Simulation summary

We ran r2SCAN+U on NiFeO(AsO<sub>4</sub>) (P-1) and found that its magnetic moment is 1.00 μB per formula unit. We ran LDA on Co3Si (Cmcm) and found that its magnetic moment is 2.92 μB per formula unit. We ran vdW-DF-cx on Y<sub>2</sub>CoTiO<sub>6</sub> (R-3) (remark: another spin order may be lower) and found that its magnetic moment is 1.00 μB per formula unit. We ran PBE0 on LiPbGaF<sub>6</sub> (P-31c) and found that its magnetic moment is 0.00 μB per formula unit. We ran LDA on L12 TmPt<sub>3</sub> (remark: 4f moments left out) and found that its magnetic moment is 0.00 μB per formula unit. When CoPd<sub>3</sub> (Pm-3m) is calculated with BLYP, the magnetic moment is 3.10 μB per formula unit. We ran optB86b-vdW on CsAs<sub>4</sub>O<sub>6</sub>I (P6/mmm) and found that its magnetic moment is 0.00 μB per formula unit. When FeAuO<sub>4</sub> (I4<sub>1</sub>md) is calculated with r2SCAN+U, the magnetic moment is 0.00 μB per formula unit. We ran PBE on ZrW2 (Fd-3m) and found that its magnetic moment is 0.00 μB per formula unit. We ran r2SCAN+U on KW<sub>3</sub>Cl<sub>9</sub> (P-31m) and found that its magnetic moment is 0.00 μB per formula unit. We ran r2SCAN on Ce3N4 (I-43d) and found that its magnetic moment is 0.00 μB per formula unit. We ran r2SCAN on Ruddlesden-Popper Sr3Cr2O7 (I4/mmm) and found that its magnetic moment is 0.00 μB per formula unit. When SrLa2O4 (Fd-3m) is calculated with r2SCAN+rVV10, the magnetic moment is 0.00 μB per formula unit. When Ca<sub>2</sub>Nd<sub>2</sub>NiMnO<sub>8</sub> (Cmme) is calculated with r2SCAN (remark: 4f moments left out; the magnetic order is undecided), the magnetic moment is 1.74 μB per formula unit. We ran r2SCAN on CaP<sub>2</sub>O<sub>6</sub> (C2/c) and found that its magnetic moment is 0.00 μB per formula unit. When Ba<sub>2</sub>Mn<sub>3</sub>As<sub>2</sub>O<sub>2</sub> (I-4m2) is calculated with PBE (remark: another spin order may be lower), the magnetic moment is 4.2 μB per formula unit. We ran r2SCAN on Ti5Al2C3 (R-3m) and found that its magnetic moment is 0.00 μB per formula unit. When filled skutterudite LaFe<sub>4</sub>Sb<sub>12</sub> is calculated with r2SCAN (remark: in its own antiferromagnetic order), the magnetic moment is 0.00 μB per formula unit. When Sr<sub>2</sub>MnZrO<sub>6</sub> (Fm-3m) is calculated with r2SCANh, the magnetic moment is 0.00 μB per formula unit. We ran r2SCAN+rVV10 on Be<sub>3</sub>PoBr<sub>4</sub> (P1) and found that its magnetic moment is 0.00 μB per formula unit. When Ho<sub>5</sub>Ru<sub>2</sub>Cu<sub>3</sub> (R-3m) is calculated with r2SCAN (remark: 4f moments left out), the magnetic moment is 0.00 μB per formula unit. We ran r2SCAN+rVV10 on La<sub>4</sub>Ac<sub>2</sub>TlIn (P4/mmm) (remark: the magnetic order is undecided) and found that its magnetic moment is 1.87 μB per formula unit. We ran HSE06 on Ag<sub>4</sub>SeS (P2<sub>1</sub>/m) and found that its magnetic moment is 0.00 μB per formula unit. We ran BEEF-vdW on Cu<sub>4</sub>O<sub>3</sub> (I4<sub>1</sub>/amd) (remark: in its own antiferromagnetic order) and found that its magnetic moment is 0.00 μB per formula unit. We ran HSEsol on Rb<sub>8</sub>WMo<sub>8</sub>Sb<sub>6</sub>TeO<sub>48</sub> (P1) and found that its magnetic moment is 0.00 μB per formula unit. We ran r2SCAN on AgAsO<sub>2</sub> (C2) and found that its magnetic moment is 0.00 μB per formula unit. When PtGa (P4/mmm) is calculated with r2SCAN, the magnetic moment is 0.00 μB per formula unit. We ran RPBE on VFeO<sub>3</sub> (R32) and found that its magnetic moment is 5.08 μB per formula unit. When Eu<sub>4</sub>Ta<sub>2</sub>O<sub>9</sub> (P-3m1) is calculated with PBE+U (remark: another spin order may be lower), the magnetic moment is 28.00 μB per formula unit. When Ta<sub>6</sub>Mn<sub>4</sub>CoPd (I4/mmm) is calculated with optB88-vdW (remark: another spin order may be lower), the magnetic moment is 1.66 μB per formula unit. When Re<sub>2</sub>O<sub>5</sub>(OH) (Amm2) is calculated with r2SCAN, the magnetic moment is 0.00 μB per formula unit. We ran r2SCAN on Sc<sub>4</sub>N<sub>3</sub> (R-3m) and found that its magnetic moment is 0.00 μB per formula unit.